Calculated properties

## hafnium tantalum silicide HfTaSi [P4/nmm, tetragonal]
PBE results
calculated density: 11.96 g cm⁻³
formation energy with respect to competing phases: 2 meV atom⁻¹
cohesive energy of the solid: 7.02 eV/atom
D(EF): 0.39 per eV per atom

## lithium technetium oxide Li3TcO4 [Cmmm, orthorhombic]
r²SCAN results
calculated density: 4.35 g cm⁻³
cohesive energy of the solid: 4.76 eV/atom